First-principles data

Ba2VO(PO4)2 (C2/c), at 300 K | r2SCAN+U | third- to second-order force ratio F3/F2 in percent at classical thermal displacements 14 | percent 4-phonon contribution to τ⁻¹ of heat-carrying phonons 20 | 100 × κC/(κP + κC) 28
AgMnCrS4 (Imma), at 300 K | r2SCAN | third- to second-order force ratio F3/F2 in percent at classical thermal displacements 18 | percent 4-phonon contribution to τ⁻¹ of heat-carrying phonons 7 | 100 × κC/(κP + κC) 4
Co(VO)2(PO4)2·4H2O (P-1), at 300 K | r2SCAN+U | third- to second-order force ratio F3/F2 in percent at classical thermal displacements 16
rock-salt SrTe (Fm-3m), at 600 K | r2SCAN+rVV10 | third- to second-order force ratio F3/F2 in percent at classical thermal displacements 27 | percent 4-phonon contribution to τ⁻¹ of heat-carrying phonons 25 | 100 × κC/(κP + κC) 2
La6RhO12 (R-3), at 300 K | r2SCAN | third- to second-order force ratio F3/F2 in percent at classical thermal displacements 16 | percent 4-phonon contribution to τ⁻¹ of heat-carrying phonons 5 | 100 × κC/(κP + κC) 11
Ga2Te5 (C2/m), at 600 K | r2SCAN+rVV10 | third- to second-order force ratio F3/F2 in percent at classical thermal displacements 27 | percent 4-phonon contribution to τ⁻¹ of heat-carrying phonons 16 | 100 × κC/(κP + κC) 7
Cs3BiO3 (P213), at 300 K | r2SCAN+rVV10 | third- to second-order force ratio F3/F2 in percent at classical thermal displacements 24 | percent 4-phonon contribution to τ⁻¹ of heat-carrying phonons 14 | 100 × κC/(κP + κC) 25
Ba5Pt2O9 (P321), at 300 K | r2SCAN | third- to second-order force ratio F3/F2 in percent at classical thermal displacements 17 | percent 4-phonon contribution to τ⁻¹ of heat-carrying phonons 6 | 100 × κC/(κP + κC) 22
Zn2Ti3O8 (P4332), at 600 K | r2SCAN | third- to second-order force ratio F3/F2 in percent at classical thermal displacements 22 | percent 4-phonon contribution to τ⁻¹ of heat-carrying phonons 14 | 100 × κC/(κP + κC) 22
spinel Er2CdS4, at 600 K | r2SCAN | third- to second-order force ratio F3/F2 in percent at classical thermal displacements 28 | percent 4-phonon contribution to τ⁻¹ of heat-carrying phonons 17 | 100 × κC/(κP + κC) 7
ZnSc2Se4 spinel, at 300 K | r2SCAN | third- to second-order force ratio F3/F2 in percent at classical thermal displacements 20 | percent 4-phonon contribution to τ⁻¹ of heat-carrying phonons 7 | 100 × κC/(κP + κC) 4
Sr5P4 (Cmce), at 300 K | r2SCAN+rVV10 | third- to second-order force ratio F3/F2 in percent at classical thermal displacements 19 | percent 4-phonon contribution to τ⁻¹ of heat-carrying phonons 5 | 100 × κC/(κP + κC) 9
MnFe3O5 (Cmcm), at 600 K | r2SCAN+U | third- to second-order force ratio F3/F2 in percent at classical thermal displacements 23 | percent 4-phonon contribution to τ⁻¹ of heat-carrying phonons 17 | 100 × κC/(κP + κC) 30
SrZnAsO (P-3m1), at 300 K | r2SCAN | third- to second-order force ratio F3/F2 in percent at classical thermal displacements 19 | percent 4-phonon contribution to τ⁻¹ of heat-carrying phonons 6 | 100 × κC/(κP + κC) 3
CaNb2O6 (C2/m), at 600 K | r2SCAN | third- to second-order force ratio F3/F2 in percent at classical thermal displacements 20 | percent 4-phonon contribution to τ⁻¹ of heat-carrying phonons 11 | 100 × κC/(κP + κC) 16
LBO (LiB3O5) (Pna21), at 600 K | r2SCAN | third- to second-order force ratio F3/F2 in percent at classical thermal displacements 17 | percent 4-phonon contribution to τ⁻¹ of heat-carrying phonons 18 | 100 × κC/(κP + κC) 32
Sc2InIrO8 (Cmmm), at 600 K | r2SCAN | third- to second-order force ratio F3/F2 in percent at classical thermal displacements 22 | percent 4-phonon contribution to τ⁻¹ of heat-carrying phonons 13 | 100 × κC/(κP + κC) 10
Ga2TaSbO8 (Cmmm), at 600 K | r2SCAN | third- to second-order force ratio F3/F2 in percent at classical thermal displacements 19 | percent 4-phonon contribution to τ⁻¹ of heat-carrying phonons 14 | 100 × κC/(κP + κC) 12
ZrO2 (Pnma), at 300 K | r2SCAN | third- to second-order force ratio F3/F2 in percent at classical thermal displacements 12 | percent 4-phonon contribution to τ⁻¹ of heat-carrying phonons 4 | 100 × κC/(κP + κC) 3
SrSnTeO6 (P312), at 300 K | r2SCAN | third- to second-order force ratio F3/F2 in percent at classical thermal displacements 13 | percent 4-phonon contribution to τ⁻¹ of heat-carrying phonons 5 | 100 × κC/(κP + κC) 2
SrMgSe2 (R-3m), at 600 K | r2SCAN+rVV10 | third- to second-order force ratio F3/F2 in percent at classical thermal displacements 27 | percent 4-phonon contribution to τ⁻¹ of heat-carrying phonons 20 | 100 × κC/(κP + κC) 12
Gd2WO6 (P212121), at 300 K | r2SCAN | third- to second-order force ratio F3/F2 in percent at classical thermal displacements 15 | percent 4-phonon contribution to τ⁻¹ of heat-carrying phonons 4 | 100 × κC/(κP + κC) 12
NiCr2TiO6 (R3), at 300 K | r2SCAN+U | third- to second-order force ratio F3/F2 in percent at classical thermal displacements 14 | percent 4-phonon contribution to τ⁻¹ of heat-carrying phonons 3 | 100 × κC/(κP + κC) 1
Li6UO6 (R-3m), at 300 K | r2SCAN | third- to second-order force ratio F3/F2 in percent at classical thermal displacements 16 | percent 4-phonon contribution to τ⁻¹ of heat-carrying phonons 5 | 100 × κC/(κP + κC) 5
AgCuGeSe3 (Cc), at 300 K | r2SCAN | third- to second-order force ratio F3/F2 in percent at classical thermal displacements 24 | percent 4-phonon contribution to τ⁻¹ of heat-carrying phonons 22 | 100 × κC/(κP + κC) 13
columbite MgNb2O6, at 600 K | r2SCAN | third- to second-order force ratio F3/F2 in percent at classical thermal displacements 20 | percent 4-phonon contribution to τ⁻¹ of heat-carrying phonons 7 | 100 × κC/(κP + κC) 27
Al4Cr2O9 (P-3c1), at 300 K | r2SCAN+U | third- to second-order force ratio F3/F2 in percent at classical thermal displacements 11 | percent 4-phonon contribution to τ⁻¹ of heat-carrying phonons 2 | 100 × κC/(κP + κC) 3
MgPt3(SO4)6 (R3), at 300 K | r2SCAN | third- to second-order force ratio F3/F2 in percent at classical thermal displacements 13
TlLuTe2 (R-3m), at 300 K | r2SCAN+rVV10 | third- to second-order force ratio F3/F2 in percent at classical thermal displacements 22 | percent 4-phonon contribution to τ⁻¹ of heat-carrying phonons 18 | 100 × κC/(κP + κC) 6
ZnS (P3m1), at 300 K | r2SCAN | third- to second-order force ratio F3/F2 in percent at classical thermal displacements 21 | percent 4-phonon contribution to τ⁻¹ of heat-carrying phonons 17 | 100 × κC/(κP + κC) 1
Zn2NiSeO6 (C2/c), at 600 K | r2SCAN+U | third- to second-order force ratio F3/F2 in percent at classical thermal displacements 20 | percent 4-phonon contribution to τ⁻¹ of heat-carrying phonons 10 | 100 × κC/(κP + κC) 10
Na2Ca3Si3O10 (C2/c), at 300 K | r2SCAN | third- to second-order force ratio F3/F2 in percent at classical thermal displacements 14 | percent 4-phonon contribution to τ⁻¹ of heat-carrying phonons 7 | 100 × κC/(κP + κC) 15